compound  space group  system  functional  median free path ℓ of the phonons that carry heat [nm]  v_median of heat-carrying phonons [km s⁻¹]  median relaxation time τ of the heat carriers [ps]
PtSe₄  P2₁/c  at 300 K  r2SCAN+rVV10  59  2.0  24
Bi2AlCrO6  R3  at 600 K  r2SCAN+U  25  2.7  8.0
TaPd  P4/nmm  at 300 K  r2SCAN  21  2.0  11
Li₂CoW₂O₈  P1̄  at 600 K  r2SCAN+U  11  2.8  3.6
antifluorite rubidium(I) oxide  Fm3̄m  at 300 K  r2SCAN+rVV10  6.8  2.3  3.0
MgGeB2O6  C2/c  at 300 K  r2SCAN  84  5.0  16
Ba2MgSi2O7  C2/c  at 300 K  r2SCAN  28  2.7  9.6
Sr₂FeAl₃O₈  P2₁  at 600 K  r2SCAN+U  13  2.9  4.0
LSO (lutetium monosilicate)  -  at 300 K  r2SCAN  34  2.5  12
Ca2MnSbO6  P21/m  at 300 K  r2SCAN+U  32  3.7  7.4
Na₃SnSi₃O₉F  C2/m  at 300 K  r2SCAN  16  3.0  5.5
Bi₆SeO₁₂  R3̄  at 300 K  r2SCAN  12  1.9  5.7
Ga₂Al₂GeO₈  C2/m  at 300 K  r2SCAN  73  4.2  13
K₂SrP₄O₁₂  I4̄  at 300 K  r2SCAN  8.8  2.6  3.2
Tb2SiO4Se  Pbcm  at 300 K  r2SCAN  16  2.2  8.5
Co₇O₂(AsO₆)(AsO₄)  Imma  at 600 K  r2SCAN+U  29  3.2  8.1